Calculated properties

When Ag4CuSn3Se8 in C2/m is calculated with DFT-r2SCAN, the energy above hull is 35 meV/atom, the cohesive energy is 3.12 eV/atom, the states at Fermi level is 0.28 per eV per atom, the unenhanced Sommerfeld coefficient is 10.7 mJ/(mol K²), the density is 6.93 g/cm³ and the formation energy with spin-orbit coupling is -0.276 eV/atom. We ran PBEsol+DMFT on Se6Ti2V in C2/m, #12 (at the lattice parameters of Mo2VSe6) and found that its electronic heat capacity coefficient γ is 20.673 mJ/(mol K²). We ran r²SCAN, harmonic, at constant volume on BaO9Ti4 in Pmmn, #59 and found that its harmonic heat capacity at 298 K by r2SCAN is 263 J/(mol K). When MoNiTi2 in P4/mmm, #123 is calculated with PBEsol+DMFT, the electronic heat capacity coefficient γ is 10.332 mJ/(mol K²). When CuS3Sr2 in Immm, #71 is calculated with PBEsol+DMFT, the electronic heat capacity coefficient γ is 1.752 mJ/(mol K²). When AlCo2Ru in Fm-3m, #225 is calculated with PBEsol+DMFT, the electronic heat capacity coefficient γ is 113.20 mJ/(mol K²). When B2Rh5Y2Zn in P4/mbm, #127 is calculated with DFT-r2SCAN, the energy above hull is 0.0 meV/atom, the cohesive energy is 5.73 eV/atom, the states at Fermi level is 0.41 per eV per atom, the unenhanced Sommerfeld coefficient is 9.6 mJ/(mol K²) and the density is 9.16 g/cm³. We ran r²SCAN+rVV10 on Ag3P2S8 in P-3m1 and found that its energy above hull is 95 meV/atom, its cohesive energy is 3.29 eV/atom, its states at Fermi level is 0.20 per eV per atom, its unenhanced Sommerfeld coefficient is 6.1 mJ/(mol K²) and its density is 3.33 g/cm³. When AlB2-type B2V in P6/mmm, #191 is calculated with PBEsol+DMFT, the electronic heat capacity coefficient γ is 3.378 mJ/(mol K²). In experiments on B2V (P6/mmm), the Sommerfeld coefficient is 4.83 mJ/(mol K²). When Ba2Zn3Al4Ge in P-4m2 is calculated with DFT-r2SCAN, the energy above hull is 49 meV/atom, the cohesive energy is 2.97 eV/atom, the states at Fermi level is 0.32 per eV per atom, the unenhanced Sommerfeld coefficient is 7.4 mJ/(mol K²) and the density is 4.83 g/cm³. When Cu2Ti in Cmcm, #63 is calculated with PBEsol+DMFT, the electronic heat capacity coefficient γ is 3.870 mJ/(mol K²). When CrB-type PtTh is calculated with r²SCAN, harmonic, the ratio of the lowest phonon gap's upper edge to its lower (1 if there is no gap) by r2SCAN is 1, the zero-point energy by r2SCAN is 15.9 meV per atom and the vibrational entropy at 298 K by r2SCAN is 97.0 J/(mol K). When a-Si-Ti-Al-O (cation ratio Si:Ti:Al = 88:7:5) is calculated with r²SCAN+rVV10 (remark: a learned potential made the glass), the vibrational entropy at 300 K is 1.73 k_B per atom and the zero-point energy is 102 meV/atom. We ran PBEsol+DMFT at 600 K with a fixed double counting on V4Rh in C2/m and found that its magnetic ions' share of the states at the poorer edge of the gap by DMFT, taken as 0 if there is no gap or a wide band sets it is 0.00 % and its electronic heat capacity coefficient by DMFT is 11.0 mJ/(mol K²). When MgNSc3 in Cm, #8 is calculated with DFT-r2SCAN, the energy above hull is 74 meV/atom, the cohesive energy is 4.54 eV/atom, the states at Fermi level is 0.68 per eV per atom, the unenhanced Sommerfeld coefficient is 8.00 mJ/(mol K²) and the density is 3.01 g/cm³. When As2Hf6Rh in P-62m, #189 is calculated with DFT-r2SCAN, the energy above hull is 32 meV/atom, the cohesive energy is 6.28 eV/atom, the states at Fermi level is 0.52 per eV per atom, the unenhanced Sommerfeld coefficient is 11.16 mJ/(mol K²), the density is 12.7 g/cm³ and the formation energy with spin-orbit coupling is -0.802 eV/atom.